Calculated properties

barium zirconium selenide (BaZrSe3) (Pnma, No. 62) by r2SCAN+rVV10 -> modulus of rigidity 28 GPa, modulus of elasticity in tension 72 GPa